Crystal & Symmetry & Case & Theory & Remark & Result \\
\hline
SiTe2 & #122 & (101) surface plane, outermost layer a half-occupied layer of Te, subsurface Te and Si & r2SCAN+rVV10 & - & E_surf 0.5 J m-2 \\
Pbcn Mo2C(010) on a Fd-3m YNi2(110) substrate & - & - & r2SCAN+rVV10 & - & interfacial work of separation 4.27 J m-2; shortest interatomic distance across the interface 1.85 Å; Φ(film) − Φ(substrate) 0.15 eV \\
Mg2Au4GaSn & R-3m & - & r2SCAN meta-GGA & - & number of 5d electrons per gold atom in filled states 9.7; DOS-weighted average of E − E_F over occupied Au 5d states -5.20 eV; number of 4s electrons per gallium atom in filled states 1.5; DOS-weighted average of E − E_F over occupied Ga 4s states -6.65 eV; number of 4p electrons per gallium atom in filled states 2.8; DOS-weighted average of E − E_F over occupied Ga 4p states -4.18 eV \\
2D heterostructure HfNCl/SnSe2 & - & - & r2SCAN+rVV10 with HSE06 band edges & - & conduction-band edge of the top layer above that of the bottom layer 0.962 eV \\
ZrHfCrSe & #51 & 2 + 2 superlattice & r2SCAN meta-GGA & - & magnetic moment 0.7 μB per atom \\
SrBe3O4 & #190 & Ga replacing Be (Ga_Be), site 4f at 1/3 2/3 0.57, in the growth that favours it most & r2SCAN with HSE06 band edges & - & defect formation energy at the valence band maximum (q = +1) -1.93 eV; defect formation energy at the valence band maximum (q = 0) 2.70 eV; defect formation energy at the valence band maximum (q = -1) 6.88 eV; defect formation energy at the valence band maximum (q = -2) 12.64 eV; defect formation energy at the valence band maximum (q = -3) 19.15 eV \\
Ba2CaPuO6 & #12 & - & r2SCAN+U & - & principal component of the electric field gradient at the barium site -5.82 ×10²¹ V/m²; asymmetry parameter η of the Ba EFG tensor 0.70; magnitude of e²qQ/h at the Ba site 33.2 MHz; highest NQR transition frequency for Ba 17.9 MHz; principal component of the electric field gradient at the calcium site -0.62 ×10²¹ V/m²; asymmetry parameter η of the Ca EFG tensor 0.43 \\
Y4TlIn3 & #123 & - & r2SCAN meta-GGA & - & nearest-neighbour bond length d(Y–In) 3.25 Å; nearest-neighbour bond length d(Y–Tl) 3.27 Å \\
SmCoSb3 & #57 & - & r2SCAN meta-GGA & - & total magnetic moment μ_tot excluding 4f electrons 0.00 μB per formula unit \\
LiHg2AlSe4 & #82 & - & WC & - & average electron effective mass 0.13 mₑ \\
NbPbTeOx glass (Nb:Pb:Te = 26:16:58) & - & - & r2SCAN+rVV10 & a learned potential made the glass; this method failed its lab check; its conductivities tend to be low & AF thermal conductivity at 100 K 0.295 W/m·K; AF thermal conductivity at 150 K 0.384 W/m·K; AF thermal conductivity at 200 K 0.446 W/m·K; AF thermal conductivity at 250 K 0.490 W/m·K; AF thermal conductivity at 400 K 0.563 W/m·K; AF thermal conductivity at 500 K 0.586 W/m·K \\
PbxRh1−xO2 (x = 0.5) & #136 & random substitutional alloy & r2SCAN meta-GGA & - & average Pb–O bond length 2.16 Å; average Rh–O bond length 2.00 Å \\
Hf2ZrTiN4 & Pmmm & - & TM & - & average DOS within approximately ±0.2 eV of the Fermi level 0.361 states/eV per atom \\
CsHoZnTe3 & #63 & at 300 K & r2SCAN+rVV10 & - & median v_g of heat-carrying phonons along the κ_max direction 1.2 km s⁻¹; median heat-carrier lifetime in the most thermally conductive direction 12 ps \\
LiGaW2O8 & #13 & hole carriers & HSE06 with spin–orbit coupling & - & S at carrier concentration 1e+18 cm⁻³ and T = 900 K 864 μV/K; S at carrier concentration 1e+19 cm⁻³ and T = 900 K 666 μV/K; S at carrier concentration 1e+20 cm⁻³ and T = 900 K 467 μV/K; S at carrier concentration 1e+21 cm⁻³ and T = 900 K 269 μV/K \\
C44H32 & #2 & - & r2SCAN+rVV10 & - & average Bader charge of C -0.02 e; average Bader charge of H 0.03 e \\